Within r²SCAN+U, Fe2RhO6 (P42/mnm) is found to have a unit cell volume of 182.9 Å³ and a number of formula units Z of 2. Within vdW-DF3-opt2, tetragonal ordered Sr₀.₅Ca₀.₅RuGe (P4mm) is found to have a unit cell volume of 129.0 Å³ and a number of atoms in the cell of 6. Within DFT-PBEsol, tetragonal ordered Cd₀.₂₅Hg₀.₇₅S (I-42m) is found to have a unit cell volume (16 atoms) of 404.8 Å³. Within DFT (r2SCAN), B2 AlCo is found to have a unit cell volume (2 atoms) of 22.50 Å³ and a volume per atom of 11.25 Å³. hexagonal CuGeTi (P6₃mc) was studied in DFT-PBEsol, where its cell volume V equals 84.33 Å³, its number of atoms in the cell equals 6 and its volume per atom equals 14.06 Å³. Within DFT (r2SCAN), tetragonal Ga₃MgPd₄Y₂ (P-4m2) is found to have a unit cell volume of 185.8 Å³ and a number of formula units Z of 1. Within DFT (r2SCAN), VInO3 (R-3) is found to have a cell volume V (hexagonal axes) of 342.7 Å³ and a number of formula units Z of 6. Within SevenNet-l3i5+D3(BJ) (machine-learned potential), Pb2ZrTiO6 (R3m) is found to have a conventional cell volume (hexagonal axes, 30 atoms) of 409.6 Å³. hexagonal K₅NaS₃ (P-62m) was studied in DFT (r2SCAN), where its unit cell volume (Z = 1) equals 293.3 Å³. Within DFT-PBE, monoclinic InSbTe₃ (Cc) is found to have a unit-cell volume (20 atoms) of 770.7 Å³. Within rev-vdW-DF2, monoclinic B₂₅C₆N₂₅ (Pm) is found to have a unit-cell volume of 498.4 Å³ and a number of atoms in the cell of 56. Within hybrid DFT (HSE06), monoclinic CuGaO₆Pr₂ (P2₁/c) is found to have a cell volume of 231.8 Å³ and a number of formula units Z of 2. Within WC, rhombohedral MoTi (R-3m) is found to have a volume of the unit cell (hexagonal axes, 6 atoms) of 94.94 Å³. tetragonal InLaPb (I4₁md) was studied in SevenNet-0 (machine-learned potential), where its volume of the unit cell (Z = 4) equals 385.5 Å³. breithauptite (NiSb) (P6₃/mmc) was studied in r²SCAN+rVV10, where its conventional cell volume (4 atoms) equals 67.68 Å³. trigonal AlCl₆K₂Li (P-3m1) was studied in r²SCAN+rVV10, where its volume of the conventional unit cell (Z = 1) equals 235.0 Å³. trigonal ordered Ga₁.₅Al₀.₅NAs (P3m1) was studied in DFT-PBEsol, where its unit-cell volume equals 130.7 Å³ and its number of atoms in the cell equals 8. rhombohedral CrKSeTe (R3m) was studied in SevenNet-0 (machine-learned potential), where its unit-cell volume (hexagonal axes) equals 320.7 Å³ and its number of atoms in the cell equals 12. Within hybrid DFT (HSE06), orthorhombic BiEuO₉W₂ (Pnma) is found to have a cell volume V (Z = 4) of 733.7 Å³. Within DFT (r2SCAN), trigonal Co₄MnSb₂SnZr₂ (P3m1) is found to have a volume of the conventional unit cell of 165.9 Å³, a number of atoms in the cell of 10 and a volume per atom of 16.59 Å³. Within MACE-MPA-0 (machine-learned potential), orthorhombic Al₃As₃InN (Pmm2) is found to have a cell volume V (Z = 1) of 163.8 Å³ and a volume per atom of 20.48 Å³. Within PET-OMAD-S (machine-learned potential), tetragonal Cu₈Pd (I4/mmm) is found to have a unit cell volume (18 atoms) of 210.8 Å³ and a volume per atom of 11.71 Å³. Within DFT (r2SCAN), hexagonal NaNbO₂ (P-6m2) is found to have a unit-cell volume (Z = 1) of 43.80 Å³. trigonal As₂GaIn (P3m1) was studied in DFT (LDA), where its cell volume equals 197.3 Å³, its number of formula units Z equals 2 and its volume per atom equals 24.66 Å³.